formula & symmetry & expt. & functional & remark & result \\
\hline
Sn$_2$Pd$_3$Ca & Pnma, no. 62 & - & r²SCAN & - & energy above hull 0.0 meV/atom; cohesive energy 4.19 eV/atom; states at Fermi level 0.41 per eV per atom; unenhanced Sommerfeld coefficient 5.76 mJ/(mol K²); density 8.45 g/cm³; formation energy with spin-orbit coupling -0.696 eV/atom \\
Sc3Ni4Sn2Si2 & Immm & - & r²SCAN & - & energy above hull 38 meV/atom; cohesive energy 4.92 eV/atom; states at Fermi level 0.43 per eV per atom; unenhanced Sommerfeld coefficient 11.2 mJ/(mol K²); density 6.30 g/cm³; formation energy with spin-orbit coupling -0.686 eV/atom \\
Mo$_6$WV$_5$ & Immm, no. 71 & - & r²SCAN & - & energy above hull 3 meV/atom; cohesive energy 5.55 eV/atom; states at Fermi level 0.53 per eV per atom; unenhanced Sommerfeld coefficient 15.0 mJ/(mol K²); density 9.64 g/cm³; formation energy with spin-orbit coupling -0.125 eV/atom \\
HfY$_2$K$_3$S$_6$ & C2/m, no. 12 & - & r²SCAN & - & energy above hull 34 meV/atom; cohesive energy 4.90 eV/atom; states at Fermi level 0.35 per eV per atom; unenhanced Sommerfeld coefficient 9.8 mJ/(mol K²); density 3.77 g/cm³; formation energy with spin-orbit coupling -1.996 eV/atom \\
BiCu$_2$Pd$_8$ & C2/m, no. 12 & - & r²SCAN & - & energy above hull 22 meV/atom; cohesive energy 4.03 eV/atom; states at Fermi level 0.57 per eV per atom; unenhanced Sommerfeld coefficient 14.7 mJ/(mol K²); density 11.84 g/cm³; formation energy with spin-orbit coupling -0.111 eV/atom \\
PdY$_7$S$_5$ & Cmcm, no. 63 & - & r²SCAN & - & energy above hull 1 meV/atom; cohesive energy 5.58 eV/atom; states at Fermi level 0.44 per eV per atom; unenhanced Sommerfeld coefficient 13.7 mJ/(mol K²); density 5.02 g/cm³ \\
WZnAl2 & I4/mmm & - & r²SCAN & - & energy above hull 0.0 meV/atom; cohesive energy 4.31 eV/atom; states at Fermi level 0.07 per eV per atom; unenhanced Sommerfeld coefficient 0.60 mJ/(mol K²); density 8.63 g/cm³; formation energy with spin-orbit coupling -0.140 eV/atom \\
MnBa$_4$As$_4$ & P4$_2$/nmc, no. 137 & - & r2SCAN+rVV10 & - & energy above hull 106 meV/atom; cohesive energy 3.88 eV/atom; states at Fermi level 0.36 per eV per atom; unenhanced Sommerfeld coefficient 7.65 mJ/(mol K²); density 5.00 g/cm³ \\
RhFe$_2$Mn$_3$As$_3$ & Amm2, no. 38 & - & r²SCAN & - & energy above hull 57 meV/atom; cohesive energy 3.99 eV/atom; states at Fermi level 0.38 per eV per atom; unenhanced Sommerfeld coefficient 8.01 mJ/(mol K²); density 8.00 g/cm³ \\
VSnMnSe$_3$ & Cmcm, no. 63 & - & r²SCAN & - & energy above hull 156 meV/atom; cohesive energy 3.79 eV/atom; states at Fermi level 0.38 per eV per atom; unenhanced Sommerfeld coefficient 5.28 mJ/(mol K²); density 5.52 g/cm³; formation energy with spin-orbit coupling -0.664 eV/atom \\
Os$_2$KO$_6$ & P$\bar{1}$, no. 2 & Os2KO6 (β-pyrochlore, Fd-3m): Sommerfeld coefficient 71.01 mJ/(mol K²) (approximate) & r²SCAN & - & energy above hull 0.0 meV/atom; cohesive energy 5.13 eV/atom; states at Fermi level 0.28 per eV per atom; unenhanced Sommerfeld coefficient 5.85 mJ/(mol K²); density 7.70 g/cm³; formation energy with spin-orbit coupling -1.343 eV/atom \\
Ti8FeCo2 & C2/m & - & r²SCAN & - & energy above hull 80 meV/atom; cohesive energy 4.80 eV/atom; states at Fermi level 0.59 per eV per atom; unenhanced Sommerfeld coefficient 15.2 mJ/(mol K²); density 5.59 g/cm³ \\
NiFeB & Pnma, no. 62 & - & r²SCAN & - & energy above hull 7 meV/atom; cohesive energy 5.43 eV/atom; states at Fermi level 0.38 per eV per atom; unenhanced Sommerfeld coefficient 2.67 mJ/(mol K²); density 7.69 g/cm³ \\
Rh$_2$Zr$_2$Y & I4/mmm, no. 139 & - & r²SCAN & - & energy above hull 92 meV/atom; cohesive energy 5.93 eV/atom; states at Fermi level 0.69 per eV per atom; unenhanced Sommerfeld coefficient 8.15 mJ/(mol K²); density 7.25 g/cm³ \\
Cu$_2$La$_2$O$_5$ & Ima2, no. 46 & - & r²SCAN & - & energy above hull 75 meV/atom; cohesive energy 5.65 eV/atom; states at Fermi level 0.06 per eV per atom; unenhanced Sommerfeld coefficient 1.35 mJ/(mol K²); density 6.81 g/cm³ \\
RhNi$_4$Ti & P6/mmm, no. 191 & - & r²SCAN & - & energy above hull 84 meV/atom; cohesive energy 5.08 eV/atom; states at Fermi level 0.88 per eV per atom; unenhanced Sommerfeld coefficient 12.54 mJ/(mol K²); density 9.05 g/cm³ \\
HfCrLi$_2$S$_4$ & P2/m, no. 10 & - & r²SCAN & - & energy above hull 33 meV/atom; cohesive energy 4.60 eV/atom; states at Fermi level 0.29 per eV per atom; unenhanced Sommerfeld coefficient 5.36 mJ/(mol K²); density 4.46 g/cm³; formation energy with spin-orbit coupling -1.493 eV/atom \\
HgFr & Cmcm, no. 63 & - & r²SCAN & - & energy above hull 0.0 meV/atom; states at Fermi level 0.61 per eV per atom; unenhanced Sommerfeld coefficient 2.86 mJ/(mol K²); density 6.84 g/cm³; formation energy with spin-orbit coupling -0.254 eV/atom \\
Zn$_{22}$Co$_3$ & C2/m, no. 12 & - & r²SCAN & - & energy above hull 3 meV/atom; cohesive energy 1.92 eV/atom; states at Fermi level 0.35 per eV per atom; unenhanced Sommerfeld coefficient 20.5 mJ/(mol K²); density 7.88 g/cm³ \\
InEuAs & P4/nmm, no. 129 & - & r2SCAN+rVV10 & - & energy above hull 0.0 meV/atom; cohesive energy 3.71 eV/atom; states at Fermi level 0.63 per eV per atom; unenhanced Sommerfeld coefficient 4.44 mJ/(mol K²); density 6.91 g/cm³ \\
Zn$_3$RhSc$_2$ & R$\bar{3}$m, no. 166 & - & r²SCAN & - & energy above hull 44 meV/atom; cohesive energy 3.55 eV/atom; states at Fermi level 0.70 per eV per atom; unenhanced Sommerfeld coefficient 9.84 mJ/(mol K²); density 6.63 g/cm³ \\
Pt$_7$Sm$_3$Sb$_4$ & C2/m, no. 12 & - & r²SCAN & 4f levels left out & energy above hull 29 meV/atom; states at Fermi level 0.44 per eV per atom; unenhanced Sommerfeld coefficient 14.4 mJ/(mol K²); density 13.27 g/cm³; formation energy with spin-orbit coupling -0.943 eV/atom \\
ZnPdY$_2$ & P2$_1$/m, no. 11 & - & r²SCAN & - & energy above hull 18 meV/atom; cohesive energy 4.09 eV/atom; states at Fermi level 0.77 per eV per atom; unenhanced Sommerfeld coefficient 7.28 mJ/(mol K²); density 6.36 g/cm³ \\
Ni$_5$Mn$_3$ & Cmmm, no. 65 & - & r²SCAN & - & energy above hull 29 meV/atom; cohesive energy 4.34 eV/atom; states at Fermi level 0.62 per eV per atom; unenhanced Sommerfeld coefficient 11.68 mJ/(mol K²); density 8.28 g/cm³ \\